Simulation summary

beta-silicon nitride, O–Al complex (Oᵢ–Al(Si)) by DFT-HSE06 → binding energy of the complex (Fermi energy at the valence band edge, positive if bound) 0.50 eV, binding energy of the complex (neutral defects, positive if bound) 0.52 eV
monoclinic P2 Se3 Te1 Y6(001) slab in #12, top layer Y, then Se by DFT-r2SCAN → work function Φ 3.27 eV
rhombohedral CO₂ (carbon dioxide) in #167 by DFT-HSE06 → theoretical band gap Eg 8.50 eV
trigonal Co3 Pt2 in #164, biaxially strained by -1.5% in the (0001) plane by PBEsol+DMFT → long-time d-shell moment in the paramagnet (maximum over sites) 1.217 Bohr magnetons, maximum instantaneous local moment of a d shell 1.762 Bohr magnetons, mass enhancement m*/m 2.472
cubic NaCl(100)/orthorhombic YCuS₂(100) by r2SCAN+rVV10 → work of separation (WoS) 0.422 J m-2, shortest interfacial contact distance 2.62 Å, interface dipole Δ -1.38 eV
NaLiH6PtO6 in P3 by DFT-r2SCAN (remark: doubtful) → reciprocal of the direction-averaged inverse hole effective mass 3.029 m_e
orthorhombic Ba1 Be2 O7 Si2 in #31, interstitial O (Oᵢ) by DFT-HSE06 → transition level ε(+/2+) measured from the VBM 0.65 eV, transition level ε(+/2+) measured down from the CBM 6.99 eV, transition level ε(0/+) measured from the VBM 1.02 eV, donor ionization energy (0/+) 6.62 eV, transition level ε(2-/0) measured from the VBM 3.48 eV, transition level ε(2-/0) measured down from the CBM 4.15 eV
hexagonal Ga1 La1 Pt1 in #194 by DFT-r2SCAN → theoretical band gap Eg 0.00 eV